Calculated properties

## (2 1 3) tetragonal Nb2ZrSbTe6 surface in I4/mmm, No. 139
r²SCAN+rVV10 results
work function Φ: 4.9 eV

## AgBrCl, 2D slab
HSEsol results
remark: doubtful
work function Φ: 6.7 eV

## MoIr8, (100) film, about 8 Å thick ({110} on the underlying cubic axes), with Pd for the outermost Ir
PBEsol results
work function Φ: 4.7 eV

## (11-21) hexagonal Ho-Ni-Al compound HoNiAl surface in P-62m, No. 189, 2 Ni termination above 2 Ho
r2SCAN results
work function Φ: 3.5 eV

## (1 1 1) cubic Li-Ti-Pt compound LiTiPt2 surface in Fm-3m, No. 225
r2SCAN results
work function Φ: 3.8 eV

## (0 0 1) monoclinic hafnium zirconium nitride Hf2Zr2N3 surface in C2/m, No. 12, 10.8 Å film
r2SCAN results
work function Φ: 3.5 eV

## (1 0 1) tetragonal Ti-Rh-Pt compound Ti5Rh4Pt surface in P4/mmm, No. 123, 11.4 Å film
PBEsol results
work function Φ: 4.1 eV

## (1 1 0) orthorhombic Sm-Tl compound Sm3Tl5 surface in Cmcm, No. 63, Tl termination above Sm
r2SCAN results
work function Φ: 3.8 eV

## (1 1 0) orthorhombic barium niobium oxide Ba4Nb14O23 surface in Cmmm, No. 65, O termination above O, Ba and NbO
r2SCAN results
work function Φ: 3.4 eV

## (1 1 4) orthorhombic lutetium cobalt carbide Lu3CoC4 surface in Immm, No. 71
r2SCAN results
work function Φ: 3.1 eV

## Ir3PtGa4 in P4/mmm, (110) surface, 4.1 Å film
PBEsol results
work function Φ: 5.0 eV

## (0 0 1) orthorhombic Er-Pt-Zn compound ErPtZn surface in Pnma, No. 62, Er termination above Pt
r2SCAN results
work function Φ: 3.1 eV

## cubic selenium (Se) in Pm-3m, No. 221, (1 1 1) face, 12.9 Å film
LDA results
work function Φ: 5.2 eV
lab value: Se (phase not stated): work function = 5.9 eV (clean surface in vacuum)

## (0 0 1) orthorhombic platinum copper antimonide Pt6Cu5Sb surface in Immm, No. 71, 11.9 Å film
PBEsol results
work function Φ: 5.2 eV

## (10-10) rhombohedral La2AsBi surface in R-3m, No. 166, 7.7 Å film
r2SCAN results
work function Φ: 3.2 eV

## (01-18) rhombohedral Mn-Fe-Al compound Mn2Fe5Al surface in R-3m, No. 166
r2SCAN results
work function Φ: 4.5 eV

## (1 0 1) tetragonal calcium nickel zinc silicide CaNiZnSi2 surface in I-4m2, No. 119, Zn termination above Si
r2SCAN results
work function Φ: 4.5 eV

## Heusler Pd2ZrAl in Fm-3m, (100) surface, ending in half a plane of Pd over ZrAl
r2SCAN results
work function Φ: 4.2 eV

## (1 0 0) tetragonal La-Rh-Sn compound LaRhSn3 surface in I4mm, No. 107, 9.5 Å film
PBEsol results
work function Φ: 4.2 eV

## (0 1 1) triclinic ordered W0.5Mo0.5O2 surface in P-1, No. 2
r2SCAN results
work function Φ: 4.5 eV

## (1 0 -2) monoclinic Ta-Nb-W compound TaNb6W3 surface in P21/m, No. 11
r2SCAN results
work function Φ: 4.6 eV

## Mn5Si in Cmmm, (110) surface, ending in Mn over Mn and Si
r2SCAN results
work function Φ: 3.6 eV

## Ba2Rh3IrGe4 in P-4m2, (101) surface, ending in 2 Ge over RhIr
r2SCAN results
work function Φ: 4.2 eV

## (0 0 1) tetragonal UGeS surface in P4/nmm, No. 129, S termination above U
r2SCAN results
work function Φ: 4.2 eV

## (1 1 0) cubic neodymium sulfide Nd3S4 surface in I-43d, No. 220, half a layer of Nd termination above S
r2SCAN results
work function Φ: 2.6 eV

## (1 1 0) tetragonal W-Fe-Pt compound WFePt2 surface in P4/mmm, No. 123, 3.8 Å film
r2SCAN results
work function Φ: 4.8 eV

## (1 0 0) tetragonal La-Rh-In compound LaRhIn5 surface in P4/mmm, No. 123, 3 In termination above LaRhIn2
r2SCAN results
work function Φ: 4.3 eV

## Ta4NiP in P4/mcc, (101) surface, ending in 2 Ta over NiP
r2SCAN results
work function Φ: 4.2 eV

## (1 0 2) tetragonal Ta-Mo compound TaMo surface in P4/nmm, No. 129
r2SCAN results
work function Φ: 4.7 eV

## (1 0 -1) monoclinic scandium zirconium nitride Sc5ZrN6 surface in C2/m, No. 12
r2SCAN results
work function Φ: 2.4 eV

## rhombohedral titanium (Ti) in R-3m, No. 166, (11-20) face, 5.8 Å film
PBEsol results
work function Φ: 3.3 eV
lab value: Ti (P63/mmc): work function = 4.33 eV (clean surface in vacuum)

## (1 1 0) orthorhombic scandium oxide Sc4O surface in Cmce, No. 64, 11.2 Å film
PBEsol results
work function Φ: 2.9 eV